{"compound": "hexagonal Cs3Mo2O6F3", "space_group": "P6_3/mmc, no. 194", "method": "DFT (r2SCAN)", "C_V,m at 50 K [J/(mol K)]": 104, "C_V,m at 100 K [J/(mol K)]": 172, "C_V,m at 200 K [J/(mol K)]": 246, "C_V,m at 298 K [J/(mol K)]": 283, "C_V,m at 600 K [J/(mol K)]": 326, "C_V,m at 1000 K [J/(mol K)]": 340}
{"compound": "rhombohedral Sc4Ir2Pd", "space_group": "R-3m, no. 166", "method": "r²SCAN, quasi-harmonic to first order, at constant pressure, with the electrons' part, if any", "r2SCAN isobaric heat capacity at 300 K [J/(mol K)]": 169.4}
{"compound": "monoclinic Ti2V2Mo3", "space_group": "C2/m, no. 12", "method": "DFT (r2SCAN)", "energy above the convex hull [meV per atom]": 45, "E_coh [eV/atom]": 5.16, "density of states at the Fermi energy [per eV per atom]": 0.91, "bare Sommerfeld coefficient [mJ/(mol K²)]": 15.05, "ρ_calc [g/cm³]": 7.51}
{"compound": "monoclinic AgZn4Al5", "space_group": "C2/m, no. 12", "method": "DFT (r2SCAN)", "energy above the convex hull [meV per atom]": 63, "E_coh [eV/atom]": 2.63, "density of states at the Fermi energy [per eV per atom]": 0.31, "bare Sommerfeld coefficient [mJ/(mol K²)]": 7.3, "ρ_calc [g/cm³]": 5.37}
{"compound": "amorphous Al39Hf25Sr21Y15 oxide", "method": "r²SCAN+rVV10", "remark": "a learned potential made the glass", "vibrational entropy at 300 K [k_B per atom]": 2.33, "vibrational zero-point energy [meV per atom]": 71.7}
{"compound": "Nb6PdPt", "space_group": "Pm-3", "method": "PET-OMAD-S (machine-learned potential)", "orientation-averaged linear thermal expansion coefficient α_L(300 K) [ppm/°C]": 7.410, "Grüneisen parameter at 300 K": 1.767, "C_p at 300 K [J/(mol K)]": 194.40, "entropy at 298.15 K [J/(mol K)]": 296.24}
{"compound": "tetragonal Hf2PdSb3", "space_group": "P-4m2, no. 115", "method": "PBEsol+DMFT", "Sommerfeld coefficient [mJ/(mol K²)]": 6.666}
{"compound": "MgAg2", "space_group": "Cmcm", "method": "DFT (r2SCAN)", "energy above the convex hull [meV per atom]": 13, "E_coh [eV/atom]": 2.63, "density of states at the Fermi energy [per eV per atom]": 0.30, "bare Sommerfeld coefficient [mJ/(mol K²)]": 2.10, "ρ_calc [g/cm³]": 7.51}